Calculated properties

HSEsol gives tetragonal In$_{3}$Os (No. 136) a cell volume (Z = 4) of 351.9 Å³.